PbTiO3 (100) (P4mm) grown on Sc2Te3 (001) (Fddd); r2SCAN+rVV10; ideal work of separation 0.849 J/m2; minimum atom–atom distance between film and substrate 1.96 Å; interface dipole -1.34 eV